- Cu(NO₃)₂ (P1̄): r²SCAN+rVV10 single-crystal elastic constant C11 148 GPa, single-crystal elastic constant C12 22.2 GPa, single-crystal elastic constant C13 20.8 GPa, single-crystal elastic constant C22 71.0 GPa, single-crystal elastic constant C23 14.6 GPa, single-crystal elastic constant C33 46.4 GPa
- Hf₂ZrS₆ (C2/m): r²SCAN+rVV10 shifted to the HSE06 gap static refractive index n(0) 2.76, ε_inf 7.62, real refractive index (589 nm) 3.14, long-wavelength Δn 0.409, birefringence at 589 nm 0.604, E_onset (direct absorption, α = 1/μm) 2.64 eV
- Na₅Os₃O₁₂ (P31m): r2SCAN mean Na Bader volume 8.1 Å^3, mean Os Bader volume 10.9 Å^3, mean O Bader volume 14.2 Å^3
- Hf₂Co₃Al (R3̄m): PET-OMat-S (machine-learned potential) formation energy from the elements -0.48 eV/atom